intermetallic BaAuSn (space group No. 187) / OFR2 / unit-cell volume: 90.82 Å³ / number of atoms in the cell: 3
zinc-blende InSb (space group F-43m) / r2SCAN meta-GGA / conventional cell volume (Z = 4): 282.1 Å³
intermetallic CsNa2Au3Bi2 (space group No. 166) / r2SCAN meta-GGA / conventional cell volume (hexagonal axes, 24 atoms): 739.3 Å³
Cd5S4Te (space group No. 82) / HSE06+D3 / unit cell volume: 521.0 Å³ / number of formula units Z: 2 / volume per atom: 26.05 Å³
Mg4NiRh3 (space group R-3m) / r2SCAN meta-GGA / unit cell volume (hexagonal axes, Z = 3): 347.5 Å³
Pt2CrAl (space group I4/mmm) / r2SCAN meta-GGA / cell volume: 116.0 Å³ / number of atoms in the cell: 8
ErPdBi (space group F-43m) / DFT (PBEsol) / unit-cell volume (12 atoms): 293.2 Å³
lithium tantalum vanadium oxide (Li2TaVO6) (space group No. 148) / r2SCAN meta-GGA / cell volume (hexagonal axes, Z = 3): 294.5 Å³
strontium indium oxide (Sr4In6O13) (space group No. 45) / HSE06 hybrid DFT / conventional cell volume (Z = 4): 1368 Å³
IrSnTe4 (space group P-1) / DFT-LDA / volume of the unit cell: 160.4 Å³ / number of atoms in the cell: 6
intermetallic AuCuAl (space group No. 156) / HSE06 hybrid DFT / unit cell volume: 44.37 Å³ / number of atoms in the cell: 3
PtAgCu2 (space group Pmm2) / DFT (PBEsol) / unit cell volume (4 atoms): 54.78 Å³
iridium tungsten selenide (IrWSe5) (space group No. 14) / r²SCAN+rVV10 / cell volume V (Z = 8): 1254 Å³ / volume per atom: 22.39 Å³
molybdenum silicide (Mo4Si) (space group No. 139) / r2SCAN meta-GGA / conventional cell volume (20 atoms): 307.6 Å³ / volume per atom: 15.38 Å³
intermetallic TaW2Ti (space group No. 47) / PET-MAD-S 1.6 (machine-learned potential) / unit cell volume: 65.89 Å³ / number of formula units Z: 1
CaBiN (space group Pmmn) / DFT-LDA / volume of the conventional unit cell (Z = 2): 121.7 Å³